First-principles data

| formula | space group | method | V_zz at the Co nucleus [×10²¹ V/m²] | (V_xx − V_yy)/V_zz at the Co site | magnitude of the Co quadrupole coupling constant [MHz] | highest Co NQR frequency [MHz] |
|---|---|---|---|---|---|---|
| CoPt₂Se₆ | C2/m, no. 12 | r2SCAN+rVV10 | 2.78 | 0.57 | 28.3 | 5.85 |